Calculations on TaVSe3 in C2/m with r²SCAN+rVV10 yield a NN V–Se separation of 2.45 Å and a NN Ta–Se separation of 2.54 Å. With r2SCAN, we obtain for monoclinic Ba3NaO9Pu2 in Cm a NN Pu–O separation of 1.96 Å, a NN Na–O separation of 2.32 Å and a NN Ba–O separation of 2.71 Å. Calculations on PbMg2Cl6 in P-31m with r²SCAN+rVV10 yield a NN Mg–Cl separation of 2.50 Å and a NN Pb–Cl separation of 2.89 Å. Calculations on CdSnSbAs in Cc with r²SCAN+rVV10 yield a NN Sn–As separation of 2.63 Å, a NN Cd–As separation of 2.64 Å and a NN Cd–Sb separation of 2.81 Å. With r2SCAN, we obtain for RbCO2N5 in Cc a NN O–N separation of 1.22 Å, a shortest N–N bond length of 1.32 Å, a NN C–N separation of 1.33 Å and a NN Rb–O separation of 2.94 Å. Calculations on triclinic C15H15Br2Cu2N3O3 in P-1 with r²SCAN+rVV10 yield a NN H–C separation of 1.08 Å, a NN N–C separation of 1.29 Å, a NN C–O separation of 1.33 Å, a shortest C–C bond length of 1.39 Å, a NN N–Cu separation of 1.91 Å and a NN Cu–Br separation of 2.36 Å. Calculations on orthorhombic IrMn5Ti6 in Immm with r2SCAN yield a NN Ti–Mn separation of 2.56 Å and a NN Ti–Ir separation of 2.64 Å. With r2SCAN, we obtain for orthorhombic La2PdZn5 in Cmcm a shortest Zn–Zn bond length of 2.51 Å, a NN Pd–Zn separation of 2.58 Å and a NN La–Zn separation of 3.11 Å.